At the the study of doping limits (r²SCAN+rVV10, against HSE06's band edges) level, RbScTe<sub>2</sub> in R-3m shows a p-type doping limit relative to the valence band maximum of -0.92 eV and an E<sub>CBM</sub> − E<sub>pin</sub> for n-type doping of -0.64 eV.
At the MACE-MPA-0 (machine-learned potential) level, a neutral oxygen vacancy defect in B8 BaO (Ba-rich limit, 36-atom supercell) shows a ΔE<sub>f</sub> of 0.33 eV.
At the DFT-r2SCAN level, K<sub>3</sub>CdGa<sub>8</sub> in I-4m2 shows a volume of 24.9 A^3/atom.
At the DFT-HSE06 level, Ba<sub>2</sub>InO<sub>3</sub>F in P4/nmm shows a computed E<sub>g</sub> (direct) of 4.44 eV.
At the PET-OMAD-S (machine-learned potential) level, CsCl-type IrGa in Pm-3m shows a longitudinal sound velocity v<sub>l</sub> (polycrystalline) of 4.473 km s⁻¹, a v<sub>t</sub> (polycrystal) of 2.137 km s⁻¹ and an elastic Debye temperature θ<sub>D</sub> of 298.6 K.
According to DFT-r2SCAN, rock-salt ScAs in Fm-3m (at 4 GPa) has an electronic density of states near the Fermi level (within about 0.2 eV) of 0.110 states/eV per atom, a direction-averaged Drude plasma frequency of 2.824 eV and a direction-averaged resistivity scaling figure of merit (ρ<sub>0λ</sub>) of 46.89 10⁻¹⁶ Ω m².
According to DFT-PBEsol, B2 AuLu has a B<sub>0</sub> of 108 GPa.
At the DFT-PBEsol level, oxygen-site nitrogen (next to 2 Al and 2 In) in InAlO<sub>3</sub> in R32 (4.17% N substitution) (remark: doubtful) shows a largest local magnetic moment (spin contribution) of 0.461 μB.
At the r²SCAN+rVV10 level, In3AlSe5S in P1 shows a volume of 27.6 A^3/atom.
According to r²SCAN+rVV10, MgSb2O4 in P42/mbc (window: 120 400) has a frequency of the most intense Raman mode in the 120–400 cm⁻¹ range of 302 cm-1, a Raman scattering efficiency of the strongest peak in the 120–400 cm⁻¹ range of 404.8 10⁻⁹ per cm and steradian, a total Raman efficiency S<sub>tot</sub> in the 120–400 cm⁻¹ window without LO lines of 953.2 10⁻⁹ per cm and steradian, an integrated intensity of the strongest Raman peak between 120 and 400 cm⁻¹ relative to the whole spectrum of 23 % and a highest zone-centre vibrational wavenumber excluding the longitudinal-optical (LO) shift of 756 cm-1.
According to DFT-HSE06, SiCH2Br2 in Ama2 has a computed bandgap energy of 5.31 eV.
At the DFT-HSE06 level, Rb<sub>2</sub>NiBr<sub>6</sub> in P2<sub>1</sub>/m shows a computed bandgap energy of 3.24 eV.